Simulation summary

At the hybrid DFT (HSE06) level, diffusion of the Mg_Al-V_Al complex in Al₂O₃ (space group C2/m, no. 12) (θ-phase, q=-4) shows a migration barrier (along [0 1 0]) of 2.59 eV and a top of the highest hop in which the guest moves of 2.42 eV.